* tetragonal Bi4Ti3O12, p-type conduction: HSE06 with spin–orbit coupling highest power factor over relaxation time (300 K) 3.6 ×10¹⁰ W/(m K² s), highest power factor over relaxation time (600 K) 7.2 ×10¹⁰ W/(m K² s), highest power factor over relaxation time (900 K) 12 ×10¹⁰ W/(m K² s)